First-principles data

compound, symmetry, functional, remark, result
EuPbTi2O6 (europium lead titanium oxide), "P4/mmm, No. 123", GGA-PBEsol, another spin order may be lower, magnetic moment 6.81 μB per formula unit
RbKNiF5 (rubidium potassium nickel fluoride), "Cmcm, No. 63", r²SCAN, another spin order may be lower, net magnetic moment 1.00 μB/formula unit
Lu2CBi, "P63/mmc, No. 194", r²SCAN, -, net moment per formula unit 0.00 μB
V4C3, R-3m, r²SCAN, -, total spin moment per formula unit 0.00 μB